Computed values

AuFeO [Cm] by r²SCAN -> elastic stiffness constant C$_{44}$ 20.1 GPa, elastic stiffness constant C$_{55}$ 11.9 GPa, elastic stiffness constant C$_{66}$ 10.0 GPa, elastic stiffness constant C$_{15}$ 1.4 GPa, elastic stiffness constant C$_{35}$ -6.4 GPa
AlZn$_{5}$Au$_{4}$ [C2/m] by r²SCAN -> elastic stiffness constant C$_{11}$ 148 GPa, elastic stiffness constant C$_{12}$ 120 GPa, elastic stiffness constant C$_{13}$ 106 GPa, elastic stiffness constant C$_{22}$ 167 GPa, elastic stiffness constant C$_{23}$ 83.4 GPa, elastic stiffness constant C$_{33}$ 160 GPa
HfZrO [P3m1] by r²SCAN -> elastic stiffness constant C$_{11}$ 323 GPa, elastic stiffness constant C$_{12}$ 98.5 GPa, elastic stiffness constant C$_{13}$ 119 GPa, elastic stiffness constant C$_{33}$ 302 GPa, elastic stiffness constant C$_{44}$ 111 GPa, elastic stiffness constant C$_{14}$ -29.6 GPa
AuAsTe [Cm] by r2SCAN+rVV10 -> elastic stiffness constant C$_{46}$ -1.8 GPa